Computed values

With GGA-PBEsol, we obtain for Sr2PI in R-3m, rhombohedral a unit cell volume (hexagonal axes) of 401.3 Å³ and a number of atoms in the cell of 12.
Calculations on Ca2MgN in R-3m with r²SCAN yield a conventional cell volume (hexagonal axes) of 286.8 Å³, a number of formula units Z of 3 and a volume per atom of 23.90 Å³.
Calculations on BaLaGaO4 in P212121 with r²SCAN yield a conventional cell volume of 429.8 Å³, a number of atoms in the cell of 28 and a volume per atom of 15.35 Å³.
With r²SCAN, we obtain for Nb5CrW4 in Cm, monoclinic a cell volume (20 atoms) of 328.9 Å³ and a volume per atom of 16.44 Å³.
With r²SCAN, we obtain for CsKCa2P2 in P4mm, tetragonal a unit cell volume (6 atoms) of 200.2 Å³ and a volume per atom of 33.37 Å³.
Calculations on Ba2CdS3 in Pnma, orthorhombic with r²SCAN+rVV10 yield a unit-cell volume of 669.8 Å³ and a number of atoms in the cell of 24.
With rev-vdW-DF2, we obtain for Se2S in C2, monoclinic a unit-cell volume (6 atoms) of 149.0 Å³.
Calculations on SrAgAuAl2 in Imm2, orthorhombic with r²SCAN yield a conventional cell volume of 221.0 Å³, a number of formula units Z of 2 and a volume per atom of 22.10 Å³.
Calculations on Sc3CoNi2Sb3 in Imm2, orthorhombic with r²SCAN yield a conventional cell volume of 336.4 Å³ and a number of formula units Z of 2.
With LDA, we obtain for TaAs in I41md a volume of the conventional unit cell of 133.7 Å³ and a number of atoms in the cell of 8.
Calculations on SrCoP in I41md, tetragonal with r²SCAN yield a unit cell volume (12 atoms) of 247.8 Å³.
Calculations on zinc-blende CdTe in F-43m with r²SCAN yield a unit cell volume (8 atoms) of 282.0 Å³.